Simulation summary

When FeIn(BO₃)₂ (R3̄) (gap: HSE06, wavelength: 589, thickness: 500) is calculated with r2SCAN+U with independent particles and HSE06's gap, the absorption coefficient at 589 nm is 0.00 per μm, the maximum theoretical power conversion efficiency (PCE) of a solar absorber layer 500 nm thick is 0.3 %, the IPA optical dielectric constant is 3.63 and the Abbe's number is 25.4.